| Compound | Space group | Functional | Result |
|---|---|---|---|
| cubic TlMgLi2 | F-43m | GGA-PBE | cell volume 322.1 Å³; number of atoms in the cell 16; volume per atom 20.13 Å³ |
| hexagonal MgLi3B4 | P-6m2 | r2SCAN meta-GGA | cell volume 97.36 Å³; number of atoms in the cell 8; volume per atom 12.17 Å³ |
| Mn2TeO6 | P312 | r2SCAN+U | cell volume 101.2 Å³; number of formula units Z 1 |
| rhombohedral RhAgO2 | R-3m | r2SCAN meta-GGA | cell volume (hexagonal axes, Z = 3) 142.8 Å³ |
| rhombohedral ZnFr4Sb2 | R-3m | PBEsol+SOC | cell volume (hexagonal axes, 21 atoms) 1093 Å³; volume per atom 52.04 Å³ |
| wurtzite CdSe | P63mc | bond-order (force field) | cell volume (4 atoms) 110.5 Å³; volume per atom 27.62 Å³ |
| hexagonal V3Ca3Sr2O13 | P-6 | r2SCAN+rVV10 | cell volume 595.6 Å³; number of atoms in the cell 42 |
| rock-salt SnTe | - | PET-OMAD-S (machine-learned potential) | cell volume (8 atoms) 247.8 Å³; volume per atom 30.97 Å³ |
| bct Pa | - | GGA-PBEsol | cell volume (2 atoms) 46.85 Å³ |
| W2N | P42/mnm | r2SCAN meta-GGA | cell volume 74.79 Å³; number of formula units Z 2 |
| tetragonal CClN | I4mm | SevenNet-0+D3(BJ) (machine-learned potential) | cell volume (6 atoms) 143.2 Å³ |
| 1T-SnSe2 | P-3m1 | DFT-LDA | cell volume 73.33 Å³; number of atoms in the cell 3; volume per atom 24.44 Å³ |